Calculated properties

ZnCu$_{2}$Ca$_{2}$ (Immm) by DFT (r2SCAN) => conventional cell volume (10 atoms) 206.7 Å³
GeV$_{2}$C$_{2}$Sn (I$\bar{4}$m2) by PET-OMat-S (machine-learned potential) => unit cell volume (12 atoms) 193.7 Å³
Zn$_{3}$PbSe$_{2}$Te$_{2}$ (R3m) by DFT (PBE) => unit cell volume (hexagonal axes) 761.7 Å³, number of formula units Z 3
Nb$_{2}$TiHfGe$_{2}$ (I4mm) by DFT (r2SCAN) => unit cell volume 211.6 Å³, number of atoms in the cell 12
MnFe3 (P-6m2) by DFT (r2SCAN) => unit cell volume 39.94 Å³, number of atoms in the cell 4
ZnCdS$_{2}$ (Amm2) by SevenNet-0 (machine-learned potential) => conventional cell volume 162.1 Å³, number of formula units Z 2
BiZrSr$_{2}$O$_{6}$ (P2$_{1}$/c) by DFT (PBEsol) => unit cell volume 291.3 Å³, number of formula units Z 2
NiAl$_{2}$ (P$\bar{3}$m1) by PET-OMat-S (machine-learned potential) => unit cell volume 41.41 Å³, number of formula units Z 1, volume per atom 13.80 Å³
BeCdZnTe2Se (C2) by DFT (PBEsol) => volume of the unit cell (Z = 4) 618.6 Å³, volume per atom 25.77 Å³
B2 RuSi by hybrid DFT (HSE06) => unit cell volume (2 atoms) 24.42 Å³, volume per atom 12.21 Å³
Ga$_{4}$ZnAs$_{4}$S (R3m) by hybrid DFT (HSE06) => cell volume (hexagonal axes, Z = 3) 670.3 Å³, volume per atom 22.34 Å³
In4TeSeS2 (#156) by rVV10 => unit cell volume 243.3 Å³, number of formula units Z 1
L12 In$_{3}$Sc by DFT (PBEsol) => volume of the conventional unit cell (Z = 1) 88.15 Å³, volume per atom 22.04 Å³
SnAuSb (P2$_{1}$3) by DFT (r2SCAN) => cell volume V (12 atoms) 298.9 Å³
RhFeLiF$_{6}$ (P4$_{2}$nm) by PBE+U => unit cell volume 215.3 Å³, number of atoms in the cell 18
Y2AsBi (P4/mmm) by DFT (r2SCAN) => conventional cell volume (4 atoms) 112.8 Å³
AgBaN (C2/c) by PET-MAD-S 1.6 (machine-learned potential) => unit cell volume (36 atoms) 816.5 Å³, volume per atom 22.68 Å³
In$_{3}$Sc$_{2}$YTe$_{6}$ (C2/m) by DFT (r2SCAN) => cell volume (Z = 2) 767.2 Å³
TiGeO$_{3}$ (R$\bar{3}$) by HSE06+D3 => volume of the unit cell (hexagonal axes) 402.6 Å³, number of formula units Z 6
Si3P2 (C2/m) by DFT (r2SCAN) => conventional cell volume (40 atoms) 923.6 Å³
Cd$_{2}$GeO$_{4}$ (Pbam) by optPBE-vdW => conventional cell volume 169.6 Å³, number of atoms in the cell 14, volume per atom 12.12 Å³
PtRhV$_{2}$ (Cmmm) by rev-vdW-DF2 => cell volume V (Z = 2) 109.9 Å³
Hg$_{4}$Pt$_{5}$ (I4/mmm) by DFT (r2SCAN) => volume of the conventional unit cell (18 atoms) 312.5 Å³
LiCa4B3N6 (Im-3m) by hybrid DFT (HSE06) => unit-cell volume (28 atoms) 357.8 Å³